Computed values

Compound  Symmetry  Method  Result
nickel manganese vanadium sulfide (NiMnVS4)  Imma, No. 74  r²SCAN  saturation magnetic polarisation Js 0.40 T; spin polarization at the Fermi level 91 %
PuOs4P12  Im-3  r²SCAN  saturation magnetic polarisation Js 0.19 T; spin polarization at the Fermi level 64 %
intermetallic ZrIrIn  P-62m, No. 189  r²SCAN  saturation magnetic polarisation Js 0.017 T; spin polarization at the Fermi level 23 %
EuGeHIr  P4/nmm, No. 129  r²SCAN  saturation magnetic polarisation Js 1.18 T; spin polarization at the Fermi level 80 %
Tl3UI2F6  C2/m  r2SCAN+U  saturation magnetic polarisation Js 0.031 T
intermetallic V2MoRh  P4/mmm, No. 123  r²SCAN  saturation magnetic polarisation Js 0.21 T; spin polarization at the Fermi level 66 %
CeCoH6  R-3m  r²SCAN  saturation magnetic polarisation Js 0.18 T
intermetallic Co5Ir  C2/m, No. 12  r²SCAN  saturation magnetic polarisation Js 1.78 T; spin polarization at the Fermi level -69 %